First-principles data

Task: estimate the r²SCAN result for Ni4Sb3As [P-6m2].
Answer: density of electronic states at ε$_{F}$ 0.47 per eV per atom

Q: What does r²SCAN give for Cs5Ac5Ta6Nb4O35 [P4]?
A: The magnetization M is 0.00 μB per atom.

Experimentally, unstrained Li2O (antifluorite (C1), Fm-3m) has a refractive index of 1.644 (at 589 nm).
Q: What does HSE06+BSE give for antifluorite lithia (+1% uniaxial strain parallel to [001])?
A: The binding energy E$_{bind}$ of the lowest momentum-direct exciton is 0.959 eV, the lowest bright exciton energy is 6.040 eV and the n$_{BSE}$(589 nm) is 1.831.

Task: estimate the r²SCAN result for Ta$_{2}$Rh$_{2}$GaSb [I$\bar{4}$2d, tetragonal].
Answer: dimensionless Fröhlich coupling strength for electrons 0.199, binding energy of the electron polaron 6.3 meV, polaron mass for electrons 0.32 mₑ, Fröhlich coupling constant α for holes 0.286, polaronic binding energy of a hole 9.0 meV and polaron mass for holes 0.68 mₑ

Task: estimate the r²SCAN result for Sr$_{2}$Pd$_{5}$Zn$_{5}$ [Pmmm, orthorhombic].
Answer: real part ε$_{1}$ of the complex permittivity for 633 nm light -10 and absorptive part ε$_{2}$ of the complex permittivity for 633 nm light 12

Task: estimate the r²SCAN result for Ba$_{2}$SrCaO$_{4}$ [P2/m, monoclinic].
Answer: rms displacement of Ba along the a axis at 298 K 0.088 Å, r.m.s. amplitude of vibration of barium parallel to the b axis at 298 K 0.088 Å, Ba c-axis RMS displacement at 298 K 0.094 Å, rms displacement of Sr along the a axis at 298 K 0.084 Å, r.m.s. amplitude of vibration of strontium parallel to the b axis at 298 K 0.081 Å and Sr c-axis RMS displacement at 298 K 0.078 Å

Q: What does r2SCAN+rVV10 shifted to the HSE06 gap give for RbHTe [Amm2]?
A: The refractive index at 589 nm for light polarized along a is 3.19, the refractive index at 589 nm for light polarized along b is 1.95 and the refractive index along the c axis at 589 nm is 1.92.

Q: What does r2SCAN+U give for NASICON-type MnTi$_{4}$(PO$_{4}$)$_{6}$?
A: The in-plane (ab) hole effective mass is 8.0 mₑ and the hole effective mass along c is 2.5 mₑ.

Q: What does r2SCAN+rVV10 give for SrNiSb [C2/m, monoclinic]?
A: The absolute value of the nuclear quadrupole coupling constant of nickel is 8.91 MHz, the highest NQR transition frequency for Ni is 4.72 MHz, the Sb-site V$_{zz}$ is 7.23 ×10²¹ V/m², the η$_{Q}$(Sb) is 0.03, the absolute value of the nuclear quadrupole coupling constant of antimony is 94.9 MHz and the highest NQR transition frequency for Sb is 28.5 MHz.

Task: estimate the HSE06 result for I on the Se site ($\mathrm{I_{Se}}$) in Ge$_{4}$Se$_{9}$ [Pca2$_{1}$, orthorhombic] (site at 0.15 0.3 0.09, multiplicity 4, Wyckoff letter a).
Answer: PL FWHM (300 K, hole capture, initial charge 0) 0.46 eV

Task: estimate the r²SCAN result for Pb on the Lu site ($\mathrm{Pb_{Lu}}$) in M-fergusonite lutetium orthoniobate (1 of 4 replaced).
Answer: lattice parameter a 7.027 Å, unit-cell parameter b 10.96 Å, unit cell dimension c 5.068 Å, mean distance between the dopant and its 8 nearest neighbours 2.410 Å and volume change per atom 2.376 %

Q: What does r2SCAN+SOC give for Mg6Al2N [Fm-3m]?
A: The computed band gap is 0.00 eV.

Q: What does r²SCAN give for CsPbTa$_{6}$Cl$_{18}$ [P$\bar{3}$1c, trigonal]?
A: The Ta-site V$_{zz}$ is -21.4 ×10²¹ V/m², the η$_{Q}$(Ta) is 0.04, the absolute value of the nuclear quadrupole coupling constant of tantalum is 1638 MHz and the highest NQR transition frequency for Ta is 351 MHz.

Q: What does r²SCAN give for Sr$_{2}$PdIn$_{3}$(20$\bar{1}$) [Cm, monoclinic]?
A: The non-dissociative H$_{2}$S adsorption energy with the r2SCAN functional is -0.53 eV.

Q: What does rSCAN give for Ba2AgLiTe2F2 [P-4m2] (remark: doubtful: it includes the strain energy of another functional's geometry)?
A: The formation energy is -2.37 eV atom⁻¹.

Q: What does r2SCAN+U give for NiS3O9 [Cc]?
A: The magnetization M is 0.00 μB per atom.

Q: What does LDA+U give for phosphoryl bromide [Aem2, orthorhombic]?
A: The conduction-band effective mass is 1.56 mₑ.

Task: estimate the r²SCAN result for spinel CuCo2Se4 [Fd-3m].
Answer: average volume per atom 17.6 Å^3/atom

Task: estimate the PBEsol result for Ba$_{2}$Mg$_{2}$Bi$_{2}$O [P6$_{3}$/mmc, hexagonal].
Answer: minimum optical phonon frequency ω$_{min}$ at the Γ point (imaginary modes negative) 34.09 cm^-1, average lattice thermal conductivity at 300 K 2.242 W m⁻¹ K⁻¹, lattice contribution to the thermal conductivity normal to the c axis at 300 K 2.323 W m⁻¹ K⁻¹, lattice thermal conductivity parallel to c (300 K) 2.080 W m⁻¹ K⁻¹ and κ$_{l}$,avg (300 K, no isotope scattering) 2.247 W m⁻¹ K⁻¹

Q: What does r²SCAN give for cubic Laves phase YbIr$_{2}$?
A: The shortest Ir–Ir distance is 2.65 Å and the shortest Yb–Ir distance is 3.11 Å.

Task: estimate the r²SCAN result for TaMoMn4 [F-43m].
Answer: computed band gap 0.00 eV

Task: estimate the r2SCAN+rVV10 result for Cd$_{3}$In$_{2}$Te$_{6}$ [C2, monoclinic].
Answer: bulk modulus B$_{0}$ 32 GPa

Q: What does optB88-vdW give for GeSi$_{6}$C [Amm2, orthorhombic]?
A: The mean density of states in a window of roughly ±0.2 eV centred on E$_{F}$ is 0.077 states/eV per atom.

Task: estimate the HSE06 result for a configurationally random alloy of LaTi$_{0.5}$Co$_{0.5}$O$_{3}$ [Pnma, orthorhombic].
Answer: computed band gap 2.70 eV

Q: What does r²SCAN give for Zr$_{4}$Pt [I4/m, tetragonal]?
A: The absorption cross section per unit volume of a small sphere in water from 400 to 700 nm is 15 μm²/μm³ and the absorption cross section per unit volume of a small sphere in water from 700 to 1350 nm is 4.0 μm²/μm³.

Task: estimate the r²SCAN result for TaCrB$_{2}$ [Amm2, orthorhombic].
Answer: average interband ε₂ between 800 and 2500 nm 29

Task: estimate the r²SCAN result for BaSrCu$_{2}$O$_{4}$ [Amm2, orthorhombic] (calculated at 600 K).
Answer: median group speed of heat-carrying modes in the direction of poorest heat conduction 1.6 km s⁻¹ and κ-weighted median phonon lifetime for transport along the least conductive direction 2.9 ps

Task: estimate the DD-RSH-CAM result for a vacancy on the Se sublattice ($\mathrm{V_{Se}}$) in barium hexaselenodiphosphate(IV) [P2$_{1}$/c, monoclinic] (reduced coordinates (0.33, 0.52, 0.26), position 4e).
Answer: ε(+/2+) − E$_{v}$ 0.41 eV, E$_{c}$ − ε(+/2+) 3.21 eV, ε(0/+) − E$_{v}$ 0.66 eV and E$_{c}$ − ε(0/+) 2.96 eV

Task: estimate the r2SCAN shifted to the HSE06 gap result for barium diamide [I4$_{1}$/amd, tetragonal].
Answer: long-wavelength limit of the optical refractive index n$_{∞}$ 1.62, ε$_{∞}$ 2.61, n(589 nm) 1.64, birefringence in the long-wavelength limit 0.004, optical anisotropy Δn (589 nm) 0.002 and Abbe's number 29

Q: What does r2SCAN + spin-orbit coupling give for electrons in the conduction band of YAs$_{3}$O$_{9}$ [Cc, monoclinic]?
A: The thermopower at 600 K for a doping level of 1e+18 cm⁻³ is -525 μV K⁻¹, the thermopower at 600 K for a doping level of 1e+19 cm⁻³ is -328 μV K⁻¹ and the thermopower at 600 K for a doping level of 1e+20 cm⁻³ is -149 μV K⁻¹.

Task: estimate the r²SCAN result for MgAlO(AsO$_{4}$) [C2/c, monoclinic].
Answer: m*$_{DOS}$ (electrons) 0.44 mₑ, electron effective density of states (Nc) at 300 K 7.4e+18 cm^-3, splitting between the lowest and second-lowest conduction bands 1.74 eV, effective mass (holes) 4.0 mₑ, hole DOS effective mass 10 mₑ and VB effective density of states at 300 K 8.4e+20 cm^-3

Task: estimate the r²SCAN result for Ti2CoRhBi2 [Pm].
Answer: band-gap shift per unit pressure 3.5 meV/GPa, computed bandgap volume deformation potential α$_{V}$ -0.48 eV, computed volume deformation potential of the minimum direct band gap -0.62 eV and bulk modulus (K) 136 GPa